DFT results

With r2SCAN, we obtain for Ag2CuNbTe4 (P-42m) a cell volume of 245.8 Å³ and a number of formula units Z of 1.
With r2SCAN+rVV10, we obtain for zinc tin diarsenide (P-4m2, #115) a cell volume V of 99.76 Å³ and a number of atoms in the cell of 4.